In2Al2Te5S (Cm) / HSE06+D3(BJ) / volume of the unit cell 589.2 Å³ / number of formula units Z 2